DFT (r2SCAN) gives FeGa (Pm-3m) a unit cell volume of 25.40 Å³ and a number of atoms in the cell of 2.
DFT (r2SCAN) predicts that LiTbAl6 (Fm-3m) has a cell volume V (Z = 4) of 575.7 Å³.
DFT (r2SCAN) gives Y2MoO3(SeO3)3 (P-1) a volume of the unit cell (36 atoms) of 474.1 Å³ and a volume per atom of 13.17 Å³.
SevenNet-0 (machine-learned potential) gives Cu3Au-type Mn3Ge a unit cell volume (4 atoms) of 48.90 Å³ and a volume per atom of 12.22 Å³.
SevenNet-0+D3(BJ) (machine-learned potential) predicts that AlIn3O6 (R3) has a unit-cell volume (hexagonal axes) of 353.6 Å³ and a number of formula units Z of 3.
HSE06+D3(BJ) gives SrH2SeS (P3m1) a cell volume of 109.5 Å³, a number of formula units Z of 1 and a volume per atom of 21.91 Å³.
DFT (PBEsol) gives Cu2ZnHfS4 (I-4) a cell volume (16 atoms) of 307.8 Å³.
r2SCAN-L predicts that Zr3Ga3Al2 (Pmmm) has a unit cell volume of 145.0 Å³ and a number of atoms in the cell of 8.
DFT (r2SCAN) predicts that Rb2TlGaO4 (I-4) has a unit cell volume (Z = 2) of 290.2 Å³ and a volume per atom of 18.14 Å³.
DFT (r2SCAN) predicts that CsBaPuO4 (I4mm) has a cell volume V of 273.4 Å³ and a number of atoms in the cell of 14.
DFT (PBEsol) predicts that Zr3TaGa2C2 (P-3m1) has a cell volume V of 253.6 Å³, a number of formula units Z of 2 and a volume per atom of 15.85 Å³.
PET-MAD-S 1.6 (machine-learned potential) gives Mg2CdHg5S8 (I-42m) a volume of the unit cell of 804.3 Å³ and a number of atoms in the cell of 32.
SevenNet-l3i5 (machine-learned potential) gives W4RuNi (R-3m) (remark: doubtful: it relaxed to a cell whose proportions differ from the given one's by over 8%) a volume of the unit cell (hexagonal axes) of 309.5 Å³ and a number of formula units Z of 3.
SCAN predicts that Na3VB6O13 (P2_12_12_1) has a cell volume of 956.8 Å³ and a number of atoms in the cell of 92.
DFT (r2SCAN) predicts that Cs3CuF6 (P-1) has a volume of the unit cell (10 atoms) of 204.3 Å³ and a volume per atom of 20.43 Å³.
DFT (PBEsol) predicts that Na2SiMoN4 (I-4) has a unit cell volume (Z = 2) of 216.3 Å³.
DFT (r2SCAN) gives LiN2 (P63/mmc) a unit cell volume (Z = 2) of 58.14 Å³.
DFT (r2SCAN) predicts that Ni2C (Pnnm) has a cell volume of 56.04 Å³, a number of atoms in the cell of 6 and a volume per atom of 9.340 Å³.
DFT (PBEsol) gives Pb2TiSnO6 (Fm-3m) a unit cell volume (Z = 4) of 511.0 Å³.
DFT (r2SCAN) predicts that Pb3(AsO4)2 (C2) has a unit cell volume of 400.9 Å³, a number of formula units Z of 2 and a volume per atom of 15.42 Å³.
DFT (r2SCAN) gives Rb2BaCeO4 (C2/m) a unit cell volume of 319.4 Å³ and a number of atoms in the cell of 16.
MACE-MPA-0 (machine-learned potential) predicts that LaHgSbS (R-3m) has a cell volume V (hexagonal axes, Z = 6) of 695.0 Å³ and a volume per atom of 28.96 Å³.
EAM (force field) gives CoAg (Pm-3m) a volume of the conventional unit cell (2 atoms) of 28.40 Å³.
MACE-MPA-0+D3(BJ) (machine-learned potential) predicts that LaYAl2O6 (P4/mmm) has a unit cell volume of 104.7 Å³ and a number of atoms in the cell of 10.